Calculated properties

## MnGa7(BF4)8 (P1), (001) facet
r2SCAN results
remark: perhaps lowered by a distortion
surface energy: 0.13 J/m²